r²SCAN run on orthorhombic Hf2TiRh5 (space group #55) finished: Ti NQCC (absolute value) = 15.5 MHz, highest NQR transition frequency for Ti = 3.15 MHz
r²SCAN+rVV10 run on orthorhombic TaO2Cl (tantalum dioxychloride) (space group #63) finished: Cl NQCC (absolute value) = 23.8 MHz, highest NQR transition frequency for Cl = 12.6 MHz
r²SCAN run on tetragonal CoPd5As (space group #123) finished: As NQCC (absolute value) = 5.45 MHz, highest NQR transition frequency for As = 2.72 MHz
r²SCAN run on monoclinic Mg8RuGa2 (space group #12) finished: Ga NQCC (absolute value) = 21.2 MHz, highest NQR transition frequency for Ga = 11.2 MHz
r²SCAN run on orthorhombic CaLaAl2 (space group #38) finished: La NQCC (absolute value) = 6.52 MHz, highest NQR transition frequency for La = 1.37 MHz
r²SCAN+rVV10 run on monoclinic Co2HfNb4Se12 (space group #12) finished: Hf NQCC (absolute value) = 2805 MHz, highest NQR transition frequency for Hf = 596 MHz
r²SCAN run on tetragonal LaPd4Al8 (space group #139) finished: Pd NQCC (absolute value) = 90.2 MHz, highest NQR transition frequency for Pd = 26.3 MHz
r²SCAN run on tetragonal Y5In2Ge (space group #140) finished: Ge NQCC (absolute value) = 10.0 MHz, highest NQR transition frequency for Ge = 1.67 MHz
r²SCAN run on La4CoInBi (space group Cmcm) finished: Bi NQCC (absolute value) = 100 MHz, highest NQR transition frequency for Bi = 16.6 MHz
r²SCAN run on tetragonal MgHfAuIn (space group #99) finished: Hf NQCC (absolute value) = 990 MHz, highest NQR transition frequency for Hf = 212 MHz, EFG V_zz (In) = -5.37 ×10²¹ V/m², In-site field-gradient asymmetry parameter = 0.00, In NQCC (absolute value) = 100 MHz, highest NQR transition frequency for In = 16.7 MHz
r²SCAN run on orthorhombic HfAsTe (space group #71) finished: As NQCC (absolute value) = 181 MHz, highest NQR transition frequency for As = 91.1 MHz, EFG V_zz (Te) = 8.07 ×10²¹ V/m², Te-site field-gradient asymmetry parameter = 0.03
r²SCAN+rVV10 run on monoclinic C7H8BrNO2 (space group #14) finished: Br NQCC (absolute value) = 37.2 MHz, highest NQR transition frequency for Br = 19.1 MHz